Ga2AlN3 (space group Cmc21) by DFT-r2SCAN -> cell volume (24 atoms) 265.1 Å³, volume per atom 11.04 Å³